Simulation summary

DFT (r2SCAN) predicts that alpha-antimony tetroxide has a DOS effective mass m<sub>d</sub>* of the conduction band of 1.4 m₀, a 300 K effective density of conduction-band states N<sub>C</sub> of 3.9e+19 cm^-3, an energy offset of the second conduction band from the first of 0.00 eV, an effective mass of a hole (m*<sub>h</sub>) of 3.1 m₀, a density of states effective mass of holes of 3.1 m₀ and an effective DOS N<sub>v</sub> (T = 300 K) of 1.4e+20 cm^-3.

r²SCAN+rVV10 gives Ga<sub>2</sub>Sn<sub>2</sub>Se<sub>5</sub> [Pna2<sub>1</sub>] a DOS effective mass m<sub>d</sub>* of the conduction band of 1.3 m₀, a 300 K effective density of conduction-band states N<sub>C</sub> of 3.7e+19 cm^-3, an energy offset of the second conduction band from the first of 0.00 eV, an effective mass of a hole (m*<sub>h</sub>) of 0.54 m₀, a density of states effective mass of holes of 0.87 m₀ and an effective DOS N<sub>v</sub> (T = 300 K) of 2e+19 cm^-3.